DFT results

compound, symmetry, case, method, remark, result
hexagonal B2Mg6N, No. 187, (0001) facet, DFT (r2SCAN), -, surface energy γ 0.57 J/m²
triclinic C10H8AgN2O10V4, No. 2, -, r2SCAN+rVV10, -, volume 10.9 Å³/atom
tetragonal In4Sn5, No. 139, "Ga_{Sn} center (next to 8 In and 4 Sn), 1 in every 15 substituted", vdW-DF-cx, doubtful: it includes the strain energy of another functional's geometry, substitution energy E_sub 0.16 eV
amorphous CoZrCr alloy (atomic ratio Co:Zr:Cr = 76:19:5), -, -, DFT (r2SCAN), a learned potential made the glass, mass density 8.202 g/cm³; energy of formation 0.008 eV/atom
Sc2In3UTe6, C2/m, -, r2SCAN+rVV10, -, magnetic moment per atom 0.25 μB/atom
Cu2MgSiTeSe3, Cm, self-trapped hole, DFT (r2SCAN), no self-trapped carrier was found, polaron stabilization energy 0.00 eV
bütschliite C2CaK2O6, -, -, DFT (r2SCAN), -, fixed-lattice dE_CBM/dT at 300 K -0.49 meV/K; fixed-lattice zero-point renormalisation of the conduction band edge -343 meV; conduction band edge shift at 300 K (fixed lattice) -419 meV
orthorhombic Cl9Nb2S4Tl5, No. 71, -, r2SCAN+rVV10, -, elastic constant C11 47.3 GPa; elastic constant C12 13.4 GPa; elastic constant C13 15.3 GPa; elastic constant C22 33.0 GPa; elastic constant C23 27.6 GPa; elastic constant C33 46.3 GPa
"a-Al–Y–Hf–Ti–O (16.5 at.% Al, 8.6 at.% Y, 7.1 at.% Hf, 5.3 at.% Ti and 62.5 at.% O)", -, -, DFT (r2SCAN), a learned potential made the glass, DC dielectric constant 14.641
rhombohedral O3W, No. 167, -, DFT (r2SCAN), has imaginary modes, minimum phonon frequency (negative if imaginary) -287 1/cm; maximum phonon frequency 1063 1/cm
triclinic AsCaP2, No. 2, -, GW (G0W0 from r2SCAN), -, calculated E_g (direct) 1.585 eV
Hf2Ta2Al3, P6/mmm, (11-23) surface, DFT (r2SCAN), -, surface energy γ 2.44 J/m²
"TiC (100) on top of cubic TaN (100), coincidence cell 2", -, -, r2SCAN+rVV10, -, ideal work of separation 2.08 J/m²; closest atomic contact across the interface 2.08 Å; Φ(TiC) − Φ(TaN) 1.47 eV
hexagonal CaNiO3, No. 186, -, DFT (r2SCAN), -, powder SHG coefficient 6.20 pm/V; maximum second-order NLO coefficient d for co-polarized fundamental and SH waves 14.7 pm/V; Miller's rule coefficient Δ 0.051 pm/V
trigonal S6Ti3V, No. 163, -, r2SCAN with spin–orbit coupling, -, V orbital magnetic moment (spin quantization axis along c) -0.028 μB; orbital magnetic moment of vanadium with spins along [1 −1 0] -0.022 μB
Mg2Ni3O8, C2/m, -, r2SCAN+U, -, VB1–VB2 splitting 0.16 eV